First-principles data

We ran r²SCAN+U on NpFeCd2O6 (space group P-1) and found that its volume of the conventional unit cell is 129.2 Å³ and its number of formula units Z is 1.
When InCuNi (space group P3m1) is calculated with PBEsol, the cell volume V (Z = 1) is 43.94 Å³ and the volume per atom is 14.65 Å³.
When Mn3Fe3Ge2 (space group P-6m2) is calculated with MACE-MPA-0 (machine-learned potential), the unit-cell volume is 94.18 Å³ and the number of atoms in the cell is 8.
We ran PBEsol+D3 on SnSiC2 (space group R3m) and found that its unit cell volume (hexagonal axes) is 157.7 Å³ and its number of atoms in the cell is 12.
We ran PET-OMat-S (machine-learned potential) on GaInSb2 (space group Pmn2_1) and found that its conventional cell volume is 265.1 Å³ and its number of formula units Z is 2.
When AuAg2CsTe2 (space group C2/c) is calculated with r2SCAN, the unit cell volume is 784.6 Å³ and the number of atoms in the cell is 24.
When PbSnS2 (space group R-3m) is calculated with PBE, the conventional cell volume (hexagonal axes, 12 atoms) is 312.6 Å³.
We ran r²SCANh on BaSb2O6 (space group P6_3/mcm) and found that its volume of the conventional unit cell (18 atoms) is 281.9 Å³.
When Zn8Sr3 (space group Immm) is calculated with r2SCAN, the cell volume is 502.3 Å³ and the number of atoms in the cell is 22.
We ran r²SCAN+D3(BJ) on In2Al3P4As (space group Imm2) and found that its unit-cell volume (20 atoms) is 451.9 Å³.
We ran MACE-MPA-0 (machine-learned potential) on Ta7Ti (space group P4/mmm) and found that its unit cell volume is 144.7 Å³ and its number of atoms in the cell is 8.
When CSi3 (space group Cmcm) is calculated with MS2, the unit-cell volume is 236.8 Å³ and the number of atoms in the cell is 16.
When monoclinic HfO2 (space group P21/c) is calculated with PBE, the unit-cell volume is 141.7 Å³ and the number of atoms in the cell is 12.
We ran r2SCAN on AlMo5V6 (space group Immm) and found that its conventional cell volume (24 atoms) is 342.7 Å³.
We ran PET-MAD-S 1.6 (machine-learned potential) on Mg5Se4Te (space group I-4m2) and found that its unit cell volume is 554.6 Å³ and its number of formula units Z is 2.
When geikielite (TiMgO3) (space group R-3) is calculated with PET-OMat-S (machine-learned potential), the unit-cell volume (hexagonal axes, Z = 6) is 316.5 Å³.